DFT results

monoclinic Ca$_2$W$_3$O$_8$ [Cm, no. 8] | r2SCAN+U (remark: signs depend on the cell's orientation) | piezoelectric strain coefficient (d11): -2.4 pC/N | piezoelectric strain coefficient (d12): 0.0 pC/N | piezoelectric strain coefficient (d13): 2.7 pC/N | piezoelectric strain coefficient (d15): 5.3 pC/N | piezoelectric strain coefficient (d24): -0.4 pC/N | piezoelectric strain coefficient (d26): -3.0 pC/N
Ga5P3Se2S [Pmm2] | DFT (r2SCAN) (remark: signs depend on the cell's orientation) | piezoelectric strain coefficient (d15): 4.3 pC/N | piezoelectric strain coefficient (d24): 4.9 pC/N | piezoelectric strain coefficient (d31): 1.1 pC/N | piezoelectric strain coefficient (d32): 0.1 pC/N | piezoelectric strain coefficient (d33): -0.1 pC/N
trigonal Sr$_4$Ru$_2$O$_9$ [P321, no. 150] | r2SCAN and HSE06 (remark: signs depend on the cell's orientation) | piezoelectric strain coefficient (d11): 0.3 pC/N | piezoelectric strain coefficient (d14): -0.9 pC/N
ScIn(AsO4)2 [I-4m2] | DFT (r2SCAN) (remark: signs depend on the cell's orientation) | piezoelectric strain coefficient (d15): -3.5 pC/N | piezoelectric strain coefficient (d31): 0.3 pC/N
monoclinic BaAg$_2$SiSe$_2$S$_2$ [C2, no. 5] | r2SCAN+rVV10 and r2SCAN (remark: signs depend on the cell's orientation) | piezoelectric strain coefficient (d14): -1.7 pC/N | piezoelectric strain coefficient (d16): -5.2 pC/N | piezoelectric strain coefficient (d21): -1.8 pC/N | piezoelectric strain coefficient (d22): 0.9 pC/N | piezoelectric strain coefficient (d23): -1.2 pC/N | piezoelectric strain coefficient (d25): 12.0 pC/N
orthorhombic PtSiS [Pca2$_1$, no. 29] | DFT (r2SCAN) (remark: signs depend on the cell's orientation) | piezoelectric strain coefficient (d15): 3.1 pC/N | piezoelectric strain coefficient (d24): 1.3 pC/N | piezoelectric strain coefficient (d31): 1.2 pC/N | piezoelectric strain coefficient (d32): -0.7 pC/N | piezoelectric strain coefficient (d33): -0.1 pC/N
hexagonal Sr$_7$H$_{12}$Cl$_2$ [P$\bar{6}$, no. 174] | DFT (r2SCAN) (remark: signs depend on the cell's orientation) | piezoelectric strain coefficient (d11): 1.8 pC/N | piezoelectric strain coefficient (d22): 1.1 pC/N
tetragonal copper iron disulfide (CuFeS$_2$) [I$\bar{4}$2d, no. 122] | r2SCAN and HSE06 (remark: signs depend on the cell's orientation) | piezoelectric strain coefficient (d14): -0.9 pC/N | piezoelectric strain coefficient (d36): 2.5 pC/N
triclinic Ca$_2$AlTiSi$_2$O$_9$F [P1, no. 1] | DFT (r2SCAN) (remark: signs depend on the cell's orientation) | piezoelectric strain coefficient (d21): 0.3 pC/N | piezoelectric strain coefficient (d22): -0.1 pC/N | piezoelectric strain coefficient (d23): -0.2 pC/N | piezoelectric strain coefficient (d24): -0.8 pC/N | piezoelectric strain coefficient (d25): -0.4 pC/N | piezoelectric strain coefficient (d26): 0.9 pC/N
tetragonal Hf$_2$Pd$_2$GaBi [I$\bar{4}$2d, no. 122] | DFT (r2SCAN) (remark: signs depend on the cell's orientation) | piezoelectric strain coefficient (d14): -3.7 pC/N | piezoelectric strain coefficient (d36): -2.2 pC/N
Lu5Y11O24 [P1] | DFT (r2SCAN) (remark: signs depend on the cell's orientation) | piezoelectric strain coefficient (d11): -0.3 pC/N | piezoelectric strain coefficient (d12): 0.0 pC/N | piezoelectric strain coefficient (d13): 0.1 pC/N | piezoelectric strain coefficient (d14): 0.1 pC/N | piezoelectric strain coefficient (d15): 0.0 pC/N | piezoelectric strain coefficient (d16): 0.0 pC/N
tetragonal GaCrTeO$_6$ [P4$_2$nm, no. 102] | r2SCAN+U and HSE06 (remark: signs depend on the cell's orientation) | piezoelectric strain coefficient (d15): 0.3 pC/N | piezoelectric strain coefficient (d31): 0.1 pC/N | piezoelectric strain coefficient (d33): -0.2 pC/N
triclinic InV$_3$O$_8$ [P1, no. 1] | r2SCAN+U and HSE06 (remark: signs depend on the cell's orientation) | piezoelectric strain coefficient (d21): 8.3 pC/N | piezoelectric strain coefficient (d22): -4.6 pC/N | piezoelectric strain coefficient (d23): -3.5 pC/N | piezoelectric strain coefficient (d24): 4.4 pC/N | piezoelectric strain coefficient (d25): 2.1 pC/N | piezoelectric strain coefficient (d26): -1.8 pC/N
monoclinic ZrTi$_2$O$_6$ [Cm, no. 8] | DFT (r2SCAN) (remark: signs depend on the cell's orientation) | piezoelectric strain coefficient (d11): -0.7 pC/N | piezoelectric strain coefficient (d12): 1.5 pC/N | piezoelectric strain coefficient (d13): 2.4 pC/N | piezoelectric strain coefficient (d15): 11.4 pC/N | piezoelectric strain coefficient (d24): 58.7 pC/N | piezoelectric strain coefficient (d26): 39.7 pC/N
Ba4Si2Te5Se3 [P1] | r2SCAN+rVV10 and r2SCAN (remark: signs depend on the cell's orientation) | piezoelectric strain coefficient (d11): -0.7 pC/N | piezoelectric strain coefficient (d12): -0.4 pC/N | piezoelectric strain coefficient (d13): 1.4 pC/N | piezoelectric strain coefficient (d14): 0.4 pC/N | piezoelectric strain coefficient (d15): -0.9 pC/N | piezoelectric strain coefficient (d16): 3.8 pC/N
orthorhombic MgHgSe$_2$ [Pmn2$_1$, no. 31] | r2SCAN+rVV10 and r2SCAN (remark: signs depend on the cell's orientation) | piezoelectric strain coefficient (d15): -12.2 pC/N | piezoelectric strain coefficient (d24): 14.6 pC/N | piezoelectric strain coefficient (d31): -10.2 pC/N | piezoelectric strain coefficient (d32): 4.4 pC/N | piezoelectric strain coefficient (d33): 6.7 pC/N
orthorhombic Ga$_5$As$_2$PS$_3$ [Pmm2, no. 25] | DFT (r2SCAN) (remark: signs depend on the cell's orientation) | piezoelectric strain coefficient (d15): -6.3 pC/N | piezoelectric strain coefficient (d24): -4.9 pC/N | piezoelectric strain coefficient (d31): -1.5 pC/N | piezoelectric strain coefficient (d32): 0.4 pC/N | piezoelectric strain coefficient (d33): 0.5 pC/N
Zn2Si2AsP3 [C2] | DFT (r2SCAN) (remark: signs depend on the cell's orientation) | piezoelectric strain coefficient (d14): 1.2 pC/N | piezoelectric strain coefficient (d16): -0.9 pC/N | piezoelectric strain coefficient (d21): -0.1 pC/N | piezoelectric strain coefficient (d22): -0.1 pC/N | piezoelectric strain coefficient (d23): 0.0 pC/N | piezoelectric strain coefficient (d25): 0.5 pC/N
hexagonal Ba$_5$Os$_3$O$_{15}$Cl [P6$_3$cm, no. 185] | r2SCAN and HSE06 (remark: signs depend on the cell's orientation) | piezoelectric strain coefficient (d15): -9.0 pC/N | piezoelectric strain coefficient (d31): 1.6 pC/N | piezoelectric strain coefficient (d33): -4.0 pC/N
FeGe4P4 [P1] | DFT (r2SCAN) (remark: signs depend on the cell's orientation) | piezoelectric strain coefficient (d11): 1.6 pC/N | piezoelectric strain coefficient (d12): 0.1 pC/N | piezoelectric strain coefficient (d13): -0.7 pC/N | piezoelectric strain coefficient (d14): 0.5 pC/N | piezoelectric strain coefficient (d15): 0.3 pC/N | piezoelectric strain coefficient (d16): -0.4 pC/N
monoclinic NaGdCoWO$_6$ [P2$_1$, no. 4] | r2SCAN+U and HSE06 (remark: signs depend on the cell's orientation) | piezoelectric strain coefficient (d14): 1.1 pC/N | piezoelectric strain coefficient (d16): 1.9 pC/N | piezoelectric strain coefficient (d21): 1.9 pC/N | piezoelectric strain coefficient (d22): 1.4 pC/N | piezoelectric strain coefficient (d23): 0.8 pC/N | piezoelectric strain coefficient (d25): -2.6 pC/N
triclinic Sr$_3$LaMn$_2$W$_2$O$_{12}$ [P1, no. 1] | r2SCAN+U and HSE06 (remark: signs depend on the cell's orientation) | piezoelectric strain coefficient (d21): -0.5 pC/N | piezoelectric strain coefficient (d22): -0.6 pC/N | piezoelectric strain coefficient (d23): -0.3 pC/N | piezoelectric strain coefficient (d24): 1.9 pC/N | piezoelectric strain coefficient (d25): 0.3 pC/N | piezoelectric strain coefficient (d26): 1.0 pC/N
cubic Cr$_3$B$_7$O$_{13}$Br | r2SCAN+U and HSE06 (remark: signs depend on the cell's orientation) | piezoelectric strain coefficient (d14): 5.4 pC/N
SnP2S6 [R3] | r2SCAN+rVV10 and r2SCAN (remark: signs depend on the cell's orientation) | piezoelectric strain coefficient (d11): 0.1 pC/N | piezoelectric strain coefficient (d14): -9.4 pC/N | piezoelectric strain coefficient (d15): 0.8 pC/N | piezoelectric strain coefficient (d22): -1.0 pC/N | piezoelectric strain coefficient (d31): -0.1 pC/N | piezoelectric strain coefficient (d33): 0.7 pC/N